Calculated properties

r²SCAN predicts that MnCrVTi in P4mm, #99 has a dip position in the reflection spectrum of 620 nm and a dip reflectance of 45 %. r²SCAN predicts that MgCuIn3 in P21/c has a plasma energy of 6.16 eV, a Fermi velocity vF (rms) of 9.69 ×10⁵ m/s, a product of resistivity and mean free path of 13.5 ×10⁻¹⁶ Ω m², a plasma frequency along the direction where it is lowest of 5.65 eV, a ħω_p (max) of 6.79 eV and a figure of merit ρλ along the optimal transport axis of 11.6 ×10⁻¹⁶ Ω m². HSE predicts that CrLi2Cl4 in C2/m, #12 has a high-frequency dielectric constant of 2.96, a refractive index (RI) of 1.72, a birefringence Δn of 0.065, a sub-gap reflectivity R of 0.070 and an electronic dipole polarizability of 13.1 Å³ per formula unit. r²SCAN gives Zr2HfC2 in Immm, #71 a volume per atom of 15.4 Å3/atom.